Computed values

## NiIrMnTi (#47)
r2SCAN+rVV10 results
remark: not the ground state
magnetic moment: 3.80 μB per formula unit

## Sc3GeTe2 (Immm)
r2SCAN+rVV10 results
net magnetic moment: 0.00 μB/formula unit

## NiH10P4O16 (#2)
r2SCAN+U+rVV10 results
net magnetic moment: 2.00 μB/formula unit

## PdCuSe2 (#53)
r2SCAN results
magnetic moment: 0.00 μB per formula unit

## NiNbB2 (#62)
r2SCAN results
magnetic moment per formula unit: 0.00 μB

## Be4BO4N (#160)
PBE results
magnetic moment per formula unit: 0.00 μB

## ScTeS (#12)
r2SCAN results
magnetic moment per formula unit: 0.00 μB

## SnAuMn (#216)
r2SCAN results
total spin moment: 4.21 μB per formula unit

## NiGa2S4 (C2/m)
LDA results
net magnetic moment: 0.00 μB/formula unit

## Nb2Mn2Zn2O9 (#165)
r2SCAN+U results
net moment per formula unit: 0.00 μB

## SiO2 (#122)
r2SCAN results
total magnetic moment: 0.00 μB per formula unit

## Al12Sc11TlN24 (#6)
r2SCAN results
magnetic moment: 0.00 μB per formula unit

## MoHfZnO6 (#14)
r2SCAN results
net magnetic moment: 0.00 μB per formula unit

## Ti2IrAu2 (Cmmm)
r2SCAN results
total magnetic moment: 0.00 μB/formula unit

## FeLiTeBr (#129)
r2SCAN results
net magnetisation: 0.00 μB per formula unit

## AuBaSi (#198)
PBEsol results
magnetic moment per formula unit: 0.00 μB